DFT results

Compound, Symmetry, Theory, Remark, Result, observed
Li3Cr2TiS6, "C2/m, monoclinic", r2SCAN, -, distance to the convex hull 23 meV atom⁻¹; cohesive energy (E_coh) 4.23 eV atom⁻¹; theoretical density 3.16 g/cm^3, -
Re3S4Cl, P21/c, r2SCAN, -, distance to the convex hull 0.0 meV atom⁻¹; cohesive energy (E_coh) 5.21 eV atom⁻¹; theoretical density 6.39 g/cm^3; formation energy per atom including spin-orbit coupling -0.706 eV atom⁻¹, -
K3CuMg2Cl9, "C2/m, monoclinic", r2SCAN, -, distance to the convex hull 45 meV atom⁻¹; cohesive energy (E_coh) 3.33 eV atom⁻¹; theoretical density 2.53 g/cm^3, -
CsTl2MnBr6, "P21/c, monoclinic", r2SCAN+U+rVV10, -, distance to the convex hull 104 meV atom⁻¹; theoretical density 5.19 g/cm^3; formation energy per atom including spin-orbit coupling -1.096 eV atom⁻¹, -
BaDyFe4O7, "P21, monoclinic", r2SCAN+U, 4f levels left out, distance to the convex hull 45 meV atom⁻¹; theoretical density 5.84 g/cm^3; total magnetic moment μ_tot excluding 4f electrons 1 μB per formula unit, -
Ca4CdSe5, "R-3m, rhombohedral", r2SCAN+rVV10, -, distance to the convex hull 24 meV atom⁻¹; cohesive energy (E_coh) 4.36 eV atom⁻¹; theoretical density 4.41 g/cm^3, -
Ti3NbV2(PO4)6, "R3, rhombohedral", r2SCAN+U, -, distance to the convex hull 23 meV atom⁻¹; theoretical density 3.33 g/cm^3, -
Cu6SnO8, "Fm-3m, cubic", r2SCAN, -, distance to the convex hull 51 meV atom⁻¹; cohesive energy (E_coh) 4.23 eV atom⁻¹; theoretical density 5.46 g/cm^3; formation energy per atom including spin-orbit coupling -0.938 eV atom⁻¹, -
LiAgC2, "P-6m2, hexagonal", r2SCAN, -, distance to the convex hull 428 meV atom⁻¹; cohesive energy (E_coh) 4.58 eV atom⁻¹; theoretical density 3.52 g/cm^3, -
AgInTe2, "I-42d, tetragonal", r2SCAN+rVV10, -, distance to the convex hull 0.0 meV atom⁻¹; cohesive energy (E_coh) 3.03 eV atom⁻¹; theoretical density 5.93 g/cm^3; formation energy per atom including spin-orbit coupling -0.319 eV atom⁻¹, "cohesive energy 2.68 eV per atom (mass spectrometry), density 6.12 g/cm³ (chalcopyrite, X-ray), formation enthalpy -123 kJ/mol"
RbKUCl6, P-31c, r2SCAN+U, -, distance to the convex hull 16 meV atom⁻¹; theoretical density 2.87 g/cm^3, -
C4H9NO3, "P212121, orthorhombic", r2SCAN+rVV10, -, distance to the convex hull 111 meV atom⁻¹; cohesive energy (E_coh) 4.38 eV atom⁻¹; theoretical density 1.47 g/cm^3, -
NaAsI4, "C2/c, monoclinic", r2SCAN+rVV10, -, distance to the convex hull 41 meV atom⁻¹; cohesive energy (E_coh) 2.25 eV atom⁻¹; theoretical density 4.54 g/cm^3; formation energy per atom including spin-orbit coupling -0.572 eV atom⁻¹, -
Ac2MnO2Se2, "P-4m2, tetragonal", r2SCAN, -, distance to the convex hull 0.0 meV atom⁻¹; cohesive energy (E_coh) 5.70 eV atom⁻¹; theoretical density 7.23 g/cm^3; formation energy per atom including spin-orbit coupling -2.692 eV atom⁻¹, -
Cd2AsCl, Pmma, r2SCAN+rVV10, -, distance to the convex hull 43 meV atom⁻¹; cohesive energy (E_coh) 2.35 eV atom⁻¹; theoretical density 4.87 g/cm^3, -
La4Cu3MoO12, "P21/m, monoclinic", r2SCAN, -, distance to the convex hull 21 meV atom⁻¹; cohesive energy (E_coh) 5.93 eV atom⁻¹; theoretical density 5.75 g/cm^3, -
BaZnVF7, "P21/c, monoclinic", r2SCAN+U, -, distance to the convex hull 0.0 meV atom⁻¹; theoretical density 4.87 g/cm^3, -
Ba2TaMoO6, "Fm-3m, cubic", r2SCAN+U, -, distance to the convex hull 0.0 meV atom⁻¹; theoretical density 7.71 g/cm^3; formation energy per atom including spin-orbit coupling -3.106 eV atom⁻¹, -
Ac2SeO6, Fm-3m, r2SCAN, -, distance to the convex hull 37 meV atom⁻¹; cohesive energy (E_coh) 5.50 eV atom⁻¹; theoretical density 8.64 g/cm^3; formation energy per atom including spin-orbit coupling -2.532 eV atom⁻¹, -
RbSr2IrO5, "Immm, orthorhombic", r2SCAN, -, distance to the convex hull 13 meV atom⁻¹; cohesive energy (E_coh) 4.89 eV atom⁻¹; theoretical density 6.38 g/cm^3; formation energy per atom including spin-orbit coupling -2.054 eV atom⁻¹, -
Bi2TeO6, "Cmce, orthorhombic", r2SCAN, -, distance to the convex hull 8 meV atom⁻¹; cohesive energy (E_coh) 3.91 eV atom⁻¹; theoretical density 8.81 g/cm^3; formation energy per atom including spin-orbit coupling -1.139 eV atom⁻¹, -
Rb3Sr2PuO6, "C2/m, monoclinic", r2SCAN+U, -, distance to the convex hull 0.0 meV atom⁻¹; theoretical density 5.74 g/cm^3, -
BiMgPaO6, "P312, trigonal", r2SCAN, -, distance to the convex hull 69 meV atom⁻¹; cohesive energy (E_coh) 5.54 eV atom⁻¹; theoretical density 7.90 g/cm^3; formation energy per atom including spin-orbit coupling -2.452 eV atom⁻¹, -
NaScPuCl6, "P-31c, trigonal", r2SCAN+rVV10, -, distance to the convex hull 40 meV atom⁻¹; cohesive energy (E_coh) 4.24 eV atom⁻¹; theoretical density 3.68 g/cm^3; formation energy per atom including spin-orbit coupling -2.338 eV atom⁻¹, -
C3H4N3ORbS3, P-1, r2SCAN+rVV10, -, distance to the convex hull 77 meV atom⁻¹; cohesive energy (E_coh) 4.39 eV atom⁻¹; theoretical density 2.22 g/cm^3, -
Rb2K2Au2O, Immm, r2SCAN, -, distance to the convex hull 64 meV atom⁻¹; cohesive energy (E_coh) 2.46 eV atom⁻¹; theoretical density 4.84 g/cm^3; formation energy per atom including spin-orbit coupling -0.585 eV atom⁻¹, -
NaCu(SO4)F, "C2/c, monoclinic", r2SCAN, -, distance to the convex hull 0.0 meV atom⁻¹; cohesive energy (E_coh) 4.21 eV atom⁻¹; theoretical density 3.59 g/cm^3, -
Na2PaNp2Se6, C2/m, r2SCAN+rVV10, -, distance to the convex hull 38 meV atom⁻¹; cohesive energy (E_coh) 4.88 eV atom⁻¹; theoretical density 6.45 g/cm^3; formation energy per atom including spin-orbit coupling -1.642 eV atom⁻¹, -
LiLu(CN2)2, "Pbcn, orthorhombic", r2SCAN, -, distance to the convex hull 0.0 meV atom⁻¹; cohesive energy (E_coh) 5.91 eV atom⁻¹; theoretical density 4.35 g/cm^3, -
AlGePo, "R-3m, rhombohedral", r2SCAN+rVV10, -, distance to the convex hull 0.0 meV atom⁻¹; cohesive energy (E_coh) 3.58 eV atom⁻¹; theoretical density 5.77 g/cm^3; formation energy per atom including spin-orbit coupling -0.096 eV atom⁻¹, -
Sr2Co3O8, "P-1, triclinic", r2SCAN+U, -, distance to the convex hull 70 meV atom⁻¹; theoretical density 5.10 g/cm^3, -
HgNpS2, "P-3m1, trigonal", r2SCAN+rVV10, -, distance to the convex hull 178 meV atom⁻¹; cohesive energy (E_coh) 4.20 eV atom⁻¹; theoretical density 7.37 g/cm^3; formation energy per atom including spin-orbit coupling -1.176 eV atom⁻¹, -